Compound, Symmetry, Case, Method, Remark, Bulk modulus B [GPa], experiment
KNa2AuO2, Pnnm, -, r2SCAN meta-GGA, -, 37, -
IrPSe, Pca21, -, r2SCAN meta-GGA, -, 183, -
CsClF2, R-3m, -, r2SCAN meta-GGA, -, 21, -
ZrTiHfN3, Imm2, -, MACE-MPA-0 (machine-learned potential), -, 258, -
Pt3Au7, Amm2, -, EAM (force field), -, 181, -
La3BiPO, P2_1/m, -, r2SCAN+rVV10, -, 55, -
Ca3Zn2Si2, C2/m, -, r2SCAN meta-GGA, -, 48, -
CsHN2MoO9, P2_1/c, -, PET-OMat-S (machine-learned potential), -, 7, -
Ca2Pt4Zn3Al, P-4m2, -, r2SCAN meta-GGA, -, 110, -
Hf2ZrSb, P4_2/mmc, -, r2SCAN meta-GGA, -, 116, -
ScCoNi2C, P4/mmm, -, r2SCAN meta-GGA, -, 193, -
NaEuAsS4, Ama2, -, r2SCAN meta-GGA, -, 32, -
Ni5Ga4Al, P4/mmm, -, r2SCAN meta-GGA, -, 178, -
Cs2NiIClBr2, Pm, on the lattice of Cs2PtIClBr2, r2SCAN meta-GGA, -, 9, -
PrAuSi, P6_3mc, -, PET-OMat-S (machine-learned potential), doubtful, 88, -
Ba5Pt2O9(O2), C2/c, -, r2SCAN meta-GGA, -, 90, -
YPt4In, C2/m, -, r2SCAN meta-GGA, -, 164, -
Mn5Co6Ge, Immm, -, DFT (PBEsol), -, 225, -
La8Cu3O16, P1, -, r2SCAN meta-GGA, -, 145, -
rock-salt thallous bromide, -, -, AFQMC, -, 21, TlBr (Pm-3m): bulk modulus 21.6 GPa
C22H22CoN8O6S2, P-1, -, r2SCAN+rVV10, -, 14, -
Ga7Te10, R32, -, r2SCAN meta-GGA, -, 21, -
CdI2-type cobalt dibromide, -, -, "BEEF-vdW, Reuss's bound, as under hydrostatic pressure", -, 13, bulk modulus 24.9 GPa
Y6Ni2Al, Immm, -, r2SCAN meta-GGA, -, 60, -
NbO2, I41/amd, -, r2SCAN meta-GGA, -, 200, NbO2 (I41/a): bulk modulus 235 GPa
double perovskite Cs2NaScCl6, Fm-3m, -, DFT (PBEsol), -, 22, -
Si2BAs, I-42d, -, r2SCAN meta-GGA, -, 113, -
W2RuPt, P4/mmm, -, DFT (PBEsol), -, 336, -
MnP-type ruthenium monophosphide, -, -, r2SCAN meta-GGA, -, 207, -
Li3C2Br, Cm, -, r2SCAN meta-GGA, -, 25, -
LaScMnGe2, I-4m2, -, r2SCAN meta-GGA, -, 77, -
Li24BeZn7P4, P3m1, -, r2SCAN meta-GGA, -, 42, -